- sodium disulfide (Cmce): HSE06 unit-cell volume 372.2 Å³, number of atoms in the cell 16
- SnTe2 (Fd-3m): PBEsol unit cell volume (48 atoms) 1457 Å³, volume per atom 30.36 Å³
- Au-Cu compound AuCu (R-3m): r2SCAN volume of the conventional unit cell (hexagonal axes, 6 atoms) 89.07 Å³
- O4Al4F16 (P-1): r²SCAN+rVV10 volume of the unit cell 268.6 Å³, number of formula units Z 1